Calculated properties

HfTiPt₂ (Amm2); r2SCAN meta-GGA; N(EF) including spin-orbit coupling 0.43 per eV per atom; E_coh (SOC) 6.31 eV atom⁻¹
CoAuO₂(10-10) surface (P6₃/mmc), no spin; r2SCAN meta-GGA; workfunction 4.89 eV
La₆IrS₅ (C2/m); r2SCAN+rVV10; formation energy -2.17 eV atom⁻¹
Y(ClO4)3 (P63/m); r2SCAN meta-GGA; Y 4d electron count per atom (filled states) 1.1; mean energy of the filled yttrium 4d states measured from the valence band edge -5.25 eV; Cl 3p electron count per atom (filled states) 1.4; mean energy of the filled chlorine 3p states measured from the valence band edge -7.32 eV; O 2p electron count per atom (filled states) 4.7; mean energy of the filled oxygen 2p states measured from the valence band edge -2.70 eV
La₂Cr₂CSi₂ (I4/mmm); r2SCAN meta-GGA; formation energy -0.39 eV atom⁻¹
Mg2HgZn2Se5 (I-4m2); r2SCAN+rVV10 and r2SCAN; ν of the strongest IR band 283 cm-1; IR intensity of the most intense mode 532 km/mol; total integrated IR intensity 2327 km/mol; frequency of the highest polar LO mode 349 cm-1
CsSmTiS4 (P21/m); r2SCAN+rVV10; cell volume per atom 28.4 Å³/atom
ZrWGe₂Si₂ (P4mm); revTPSS; cell volume per atom 15.4 Å³/atom
Ca₂MgSb₂ (Cmc2₁), valence-band holes; HSE06+SOC; peak τ-scaled power factor σS²/τ at 300 K 2.6 ×10¹⁰ W/(m K² s); peak τ-scaled power factor σS²/τ at 600 K 9.0 ×10¹⁰ W/(m K² s); peak τ-scaled power factor σS²/τ at 900 K 17 ×10¹⁰ W/(m K² s)
Nb₈MoRh₇ (Fmmm), close pair; PET-OMat-S (machine-learned potential); E_int of the pair (< 0 for attraction) -0.201 eV
Au(111)/Ta-terminated Ta₂N(10−11) (ε-Fe2N structure); r2SCAN+rVV10; work of separation (WoS) 4.14 J/m^2; W_adh (upper limit 2 × metal surface energy) 2.45 J/m^2; contact angle 0 deg; interfacial spacing d 1.67 angstrom
Rb₄CuAuP₂ (C2/m); r2SCAN+rVV10; Rb 4p electron count per atom (filled states) 6.0; mean energy of the filled rubidium 4p states measured from the valence band edge -12.39 eV; Cu 3d electron count per atom (filled states) 9.8; mean energy of the filled copper 3d states measured from the valence band edge -2.15 eV; Au 5d electron count per atom (filled states) 9.7; mean energy of the filled gold 5d states measured from the valence band edge -4.13 eV
C₁₄H₄O₆ (P2₁/c); r2SCAN+rVV10 shifted to the HSE06 gap; theoretical offset of the absorption onset above the band gap 0.02 eV; E_onset (direct absorption, α = 10/μm) 2.54 eV; direct absorption coefficient at 589 nm 0.00 per μm; ideal PCE at 0.5 μm absorber thickness (direct transitions only) 12.3 %
WPO₄F (C2/c); PET-OMat-S (machine-learned potential); frequency of the lowest Γ-point optical mode (negative values denote imaginary frequencies) 51.32 cm-1
Sr₃MgGeN₄ (Pnna); r2SCAN shifted to the HSE06 gap; n(0) 2.25; optical dielectric constant 5.06; refractive index at 589 nm 2.37; long-wavelength birefringence 0.028; birefringence at 589 nm 0.027; E_onset (direct absorption, α = 1/μm) 3.00 eV
layered LiRhO₂, Na_Li center, 1 in 13; WC (remark: doubtful: it includes the strain energy of another functional's geometry); ΔE_sub 0.63 eV
KSn₂Cl₅(001) surface (I4/mcm), terminated by half a layer of Sn₂Cl, with 2 Cl beneath; r2SCAN+rVV10; specific surface energy 0.30 J/m^2
Ag₂ZnSiTe₄ (I-4); HSE06 hybrid DFT; effective mass of electrons 0.13 m_e
Ag₈AuIn₂ (C2/m); r2SCAN meta-GGA; N_4d(EF) of Ag in states/(eV·Ag atom) 0.043; N_5d(EF) of Au in states/(eV·Au atom) 0.061; N_5s(EF) of In in states/(eV·In atom) 0.11; N_5p(EF) of In in states/(eV·In atom) 0.47
Rb₂NpI₂Br₄ (C2/m); r2SCAN+rVV10; mh* (22° from c*) 1.0 m_e; m*h,b 4.7 m_e
Cs₂K₂AgAuSb₂ (P-1); DFT (PBEsol); bulk elastic modulus 18 GPa
Zn₄Se₃S (P-43m), Sᵢ center; r2SCAN with HSE06 band edges; ZPL position for electron capture by a center of charge +1 1.93 eV; mean phonon energy of the q → q − 1 electron-capture transition with q = +1 37 meV
CsTaCl₆ (C2/c); r2SCAN+rVV10; theoretical Eg^dir 3.18 eV; theoretical fundamental gap including spin–orbit effects 3.08 eV
TiCoRhSn (F-43m); r2SCAN meta-GGA; absolute local spin moment on Co including SOC 1.65 Bohr magnetons; absolute local spin moment on Rh including SOC 0.32 Bohr magnetons; net spin magnetisation including spin-orbit coupling 2.00 μB per formula unit